DFT results

Formula; Space group; System; observed; Method; Result
YZrPt4Al2; P-6m2, No. 187; -; -; WC; electronic density of states near the Fermi level (within about 0.2 eV) 0.566 states/eV per atom
MgGa2O4; P4_122, No. 91; T = 300 K; MgGa2O4 (spinel, Fd-3m): thermal conductivity = 16.26 W/(m K) (single crystal, 298 K); DFT-r2SCAN; "a-axis phonon thermal conductivity κph 27 W/(m·K); b-direction phonon thermal conductivity kph 27 W/(m·K); phonon thermal conductivity parallel to c 30 W/(m·K)"